Computed values

Compound  Symmetry  Case  Theory  Remark  Result
BaAuAmSe3  No. 63  -  r2SCAN+rVV10  -  magnetisation 0.43 T; spin polarisation at Fermi level 100 %
Y3Ni4Ga4  No. 71  -  DFT-r2SCAN  -  colour CIELAB (L*) 81; colour CIELAB (a*) 0.00; colour CIELAB (b*) 8; colour CIELAB (C*) 8
TaVO5  No. 14  Cl_O, Wyckoff position 4e (0.42, 0.24, 0.55), at the chemical potential limit most favorable to the defect  r2SCAN with HSE06 band edges  further charges may be stable  formation energy with Fermi level at valence band top (charge +1) -1.76 eV; formation energy with Fermi level at valence band top (charge 0) 1.09 eV
Ca3GaP3  No. 62  -  DFT-r2SCAN  -  formation energy -1.20 eV/atom
DyPt3B  No. 99  free carriers (electrons)  r2SCAN + SOC  The undoped crystal's own electrons and holes change the coefficient by 10 μV/K or more up to 10²¹ per cm³ at 300 K, up to 10²¹ at 600 K and up to 10²¹ at 900 K, and the second set's often at heavier doping and lower temperature too. Those values hang on the overlap, and on giving electrons and holes the same relaxation time. r2SCAN can close a real gap. In the DFT code and without spin-orbit coupling, HSE06 gives these bands no gap  Seebeck coefficient at 300 K (doping 1e+18 per cm³) -1 μV/K; Seebeck coefficient at 300 K (doping 1e+19 per cm³) -1 μV/K; Seebeck coefficient at 300 K (doping 1e+20 per cm³) -1 μV/K; Seebeck coefficient at 300 K (doping 1e+21 per cm³) -3 μV/K
Mg2CdTe3  Cc  -  r2SCAN+rVV10  -  electron mass (at 4° from [101]) 0.18 m_e; electron mass (across that direction) 0.19 m_e
Mo3S2SeTe3  No. 8  -  DFT-PBEsol  doubtful: it includes the strain energy of another functional's geometry  formation energy -0.58 eV/atom
In2S3  I41/amd  holes  HSE06 + SOC  -  Seebeck coefficient at 900 K (doping 1e+18 per cm³) 720 μV/K; Seebeck coefficient at 900 K (doping 1e+19 per cm³) 522 μV/K; Seebeck coefficient at 900 K (doping 1e+20 per cm³) 324 μV/K; Seebeck coefficient at 900 K (doping 1e+21 per cm³) 135 μV/K
Y4Fe7Ge6  Im-3m  -  DFT-r2SCAN  -  nearest neighbours (Fe–Ge) 2.53 Å; nearest neighbours (Y–Fe) 2.95 Å
rhabdophane-type NdPO4  -  -  DFT-r2SCAN  -  distance to the next valence band 0.13 eV
Ruddlesden–Popper Ba3Zr2O7  -  Al_Zr  r2SCAN with HSE06 band edges  further charges may be stable  emission width at 300 K (electron capture at charge 0) 0.65 eV
Sr2Au4Zn3Ge  No. 115  -  DFT-r2SCAN  -  elastic constant (C11) 118 GPa; elastic constant (C12) 42.1 GPa; elastic constant (C13) 69.3 GPa; elastic constant (C33) 96.8 GPa; elastic constant (C44) 21.1 GPa; elastic constant (C66) 9.3 GPa
CoNiIr  No. 44  -  DFT-r2SCAN  metallic, and in good metals electrons carry most of the heat  bulk over shear modulus 2.35; longitudinal sound speed 5.15 km/s; transverse sound speed 2.68 km/s; mean sound speed 3.00 km/s; Debye temperature 389 K; minimum lattice thermal conductivity 1.1 W/(m K)
OII-HfO2  -  O_i, defect formation energy minimized over growth conditions  r2SCAN with HSE06 band edges  -  formation energy with Fermi level at valence band top (charge +2) 2.38 eV; formation energy with Fermi level at valence band top (charge +1) 2.77 eV; formation energy with Fermi level at valence band top (charge 0) 3.63 eV; formation energy with Fermi level at valence band top (charge -1) 7.13 eV; formation energy with Fermi level at valence band top (charge -2) 10.32 eV
Lu(SeO3)Cl  Pnma  -  r2SCAN + SOC  -  valence spin splitting 0.00 meV; valence spin splitting coefficient α 0.00 eV Å; conduction spin splitting 0.00 meV; conduction spin splitting coefficient α 0.00 eV Å
ordered Mg0.5Cd0.5Se  No. 115  (100)-oriented surface, outermost layer MgSe, subsurface CdSe, from the bulk band edges  DFT-HSE06  -  surface electron affinity 3.93 eV
LiZrRhSn  No. 216  -  DFT (LDA)  -  computed band gap 1.40 eV
Ag2TiF6  No. 162  -  DFT-HSE06  -  computed band gap 4.51 eV
CdAlSbTe  R3m  In on Cd's site  DFT-HSE06  -  transition level above valence band (+1/-1) 1.63 eV; transition level below conduction band (+1/-1) 0.15 eV
Cs2PdH2  No. 139  V_H (q = 0), 25 atoms per supercell  r2SCAN+D3(BJ)-ATM  -  computed widest gap near the Fermi level 0.841 eV; computed gap between filled and empty levels 0.841 eV
HfNi2Zn  P63/mmc  -  DFT-r2SCAN  -  states at the Fermi level per eV per atom of its element (Hf 5d) 0.72; states at the Fermi level per eV per atom of its element (Ni 3d) 0.36; states at the Fermi level per eV per atom of its element (Zn 3d) 0.015
Ni6GeO8  No. 225  -  r2SCAN+U with the gap of HSE06, with independent particles  -  film's extinction coefficient k at 248 nm 0.28; film's refractive index n at 248 nm 3.00
Ca2Ce3PuN6  No. 12  -  DFT-r2SCAN  -  states at the Fermi level 0.80 per eV per atom
Yb2Te4O11  No. 15  -  DFT-r2SCAN  -  mean Bader charge (Yb) 2.25 e; mean Bader charge (Te) 2.36 e; mean Bader charge (O) -1.27 e
YAg2GaS4  No. 1  Si_Ga, crystallographic site 1a located at 0.97, 0.58, 0.57  r2SCAN with HSE06 band edges  -  emission width at 300 K (hole capture at charge -1) 0.45 eV
Pb2MnO3  No. 59  -  r2SCAN+U+rVV10  -  formation energy -1.41 eV/atom
Sc3Hg4Cd  No. 166  -  DFT-r2SCAN  -  computed band gap with spin-orbit coupling 0.00 eV
SiGe  P3m1  -  DFT-HSE06  -  volume 21.3 Å³/atom
La6SnSe5  C2/m  -  r2SCAN+rVV10  -  states at the Fermi level 0.47 per eV per atom
Co3B  I-4  -  DFT-r2SCAN  -  mean Bader basin volume (Co) 9.7 Å³; mean Bader basin volume (B) 7.7 Å³
CaBi2O6  P-31m  neutral Bi vacancy, 27-atom cell, from the pure elements  DFT-r2SCAN  -  formation energy 7.72 eV
cubic NaCl (100)/cubic AlP (100) interface  -  -  r2SCAN+rVV10 with HSE06 band edges  -  valence offset (film less substrate) -3.87 eV; conduction offset (film less substrate) 0.55 eV